DFT results

CaAc2TlN in P4/mmm by r2SCAN+rVV10 -> energy above the convex hull 0.0 meV/atom, crystal binding energy relative to isolated atoms 4.29 eV per atom, Fermi-level density of states 0.18 per eV per atom, Sommerfeld constant without mass enhancement 2.20 mJ/(mol K²), mass density 8.40 g/cm^3, ΔE_f with SOC -0.908 eV per atom
Ba3Pd3Au2 in Cmcm by r²SCAN -> energy above the convex hull 68 meV/atom, crystal binding energy relative to isolated atoms 3.80 eV per atom, Fermi-level density of states 0.43 per eV per atom, Sommerfeld constant without mass enhancement 8.08 mJ/(mol K²), mass density 8.20 g/cm^3, ΔE_f with SOC -0.642 eV per atom
NiIr3 in Cmmm by r²SCAN -> energy above the convex hull 51 meV/atom, crystal binding energy relative to isolated atoms 6.47 eV per atom, Fermi-level density of states 0.92 per eV per atom, Sommerfeld constant without mass enhancement 8.64 mJ/(mol K²), mass density 19.42 g/cm^3, ΔE_f with SOC 0.029 eV per atom
CePa9O20 in P-1 by r²SCAN -> energy above the convex hull 0.0 meV/atom, crystal binding energy relative to isolated atoms 7.81 eV per atom, Fermi-level density of states 0.16 per eV per atom, Sommerfeld constant without mass enhancement 11.4 mJ/(mol K²), mass density 10.23 g/cm^3, ΔE_f with SOC -3.882 eV per atom